Formula  Symmetry  Functional  Result
InAl5As6  P31m  PBE  unit cell volume (12 atoms) 293.0 Å³
LiAg2Sn  Pm-3m  PBEsol  unit cell volume (Z = 4) 281.6 Å³
FeCo2NiB4  Pmm2  r2SCAN  unit cell volume 62.00 Å³; number of atoms in the cell 8
YScIrZn  F-43m  PBEsol  unit cell volume 299.1 Å³; number of formula units Z 4
SrMoF6  Fm-3m  r2SCAN  unit cell volume (32 atoms) 666.5 Å³
Na(ClO4)He4  P-42m  PBE0  unit cell volume 234.2 Å³; number of atoms in the cell 10
D022-TiGa3  -  r2SCAN  unit cell volume 123.5 Å³; number of atoms in the cell 8
La4ZrN5  I4/m  r²SCAN+SOC  unit cell volume (Z = 2) 339.7 Å³; volume per atom 16.99 Å³
La(SeO3)Cl  Pnma  r2SCAN  unit cell volume 508.3 Å³; number of formula units Z 4
calcite-type NiCO3  -  MACE-MPA-0 (machine-learned potential)  unit cell volume (hexagonal axes) 275.3 Å³; number of atoms in the cell 30
Ba4Pd3PtTe4  C2  SevenNet-l3i5 (machine-learned potential)  unit cell volume (24 atoms) 727.3 Å³
KNiRuO4  P2_1/m  r²SCAN+U  unit cell volume (Z = 2) 195.2 Å³
Y4CS2  Cmmm  r2SCAN  unit cell volume 317.6 Å³; number of formula units Z 2; volume per atom 22.69 Å³
CdPb3Se2STe  Cm  rev-vdW-DF2  unit cell volume (Z = 2) 518.6 Å³
TlBS2  Cc  PBE  unit cell volume (Z = 8) 750.4 Å³; volume per atom 23.45 Å³
Na4Pt2S2TeSe  Cm  PET-OMAD-S (machine-learned potential)  unit cell volume 447.1 Å³; number of formula units Z 2; volume per atom 22.35 Å³
Zr2Pd7  C2/m  MACE-MPA-0 (machine-learned potential)  unit cell volume (18 atoms) 306.4 Å³
Mn2ZnP2  P-4m2  r2SCAN  unit cell volume (5 atoms) 90.15 Å³; volume per atom 18.03 Å³
ScBN2  P4/mmm  PET-OMAD-S (machine-learned potential)  unit cell volume 36.48 Å³; number of formula units Z 1
PtRh3  Pm-3m  r²SCAN+SOC  unit cell volume (Z = 1) 56.62 Å³; volume per atom 14.16 Å³
HgGeSb2  I-42d  GAM  unit cell volume 557.1 Å³; number of atoms in the cell 16
Ni3Sb  Pm-3m  PBEsol  unit cell volume 49.88 Å³; number of atoms in the cell 4; volume per atom 12.47 Å³
Y2InN3  P-3m1  PBE  unit cell volume (12 atoms) 169.9 Å³
ZnHgSSe  Pmm2  Stillinger-Weber (force field)  unit cell volume (4 atoms) 95.71 Å³; volume per atom 23.93 Å³
HfTa3C3Si  R3m  PBEsol  unit cell volume (hexagonal axes, 24 atoms) 304.4 Å³
Rb2Bi2O5  P4/mmm  r2SCAN  unit cell volume 164.8 Å³; number of atoms in the cell 9
TaNi4Ga  C2/m  r2SCAN  unit cell volume (12 atoms) 145.0 Å³
HfZrSe4  P-3m1  LDA  unit cell volume 139.8 Å³; number of formula units Z 1; volume per atom 23.30 Å³
RbScTe2  R-3m  PET-OMat-S (machine-learned potential)  unit cell volume (hexagonal axes, Z = 3) 417.2 Å³
HfNbZnC  P-3m1  SevenNet-l3i5 (machine-learned potential)  unit cell volume (Z = 2) 125.1 Å³; volume per atom 15.64 Å³
Pt7GaGe2  I4/mmm  r2SCAN  unit cell volume (Z = 2) 318.4 Å³
KErTe2  R-3m  optB86b-vdW  unit cell volume (hexagonal axes, Z = 3) 412.4 Å³